O6 Sr1 Ta2 (P4/mmm, No. 123), electron carriers | r2SCAN + spin-orbit coupling | thermopower S with 1e+18 carriers/cm³ at 600 K -565 μV K⁻¹ | thermopower S with 1e+19 carriers/cm³ at 600 K -368 μV K⁻¹ | thermopower S with 1e+20 carriers/cm³ at 600 K -184 μV K⁻¹ | thermopower S with 1e+21 carriers/cm³ at 600 K -47 μV K⁻¹
SrCu2GeSe4 (Ama2), holes | r2SCAN + spin-orbit coupling (remark: The undoped crystal's own electrons and holes change the coefficient by 10 μV/K or more up to 10¹⁹ per cm³ at 900 K, and the second set's often at heavier doping and lower temperature too. Those values hang on the gap, and on giving electrons and holes the same relaxation time. r2SCAN usually makes a gap too narrow. HSE06 gives these bands a gap of 1.70 eV) | thermopower S with 1e+18 carriers/cm³ at 600 K 654 μV K⁻¹ | thermopower S with 1e+19 carriers/cm³ at 600 K 457 μV K⁻¹ | thermopower S with 1e+20 carriers/cm³ at 600 K 264 μV K⁻¹ | thermopower S with 1e+21 carriers/cm³ at 600 K 103 μV K⁻¹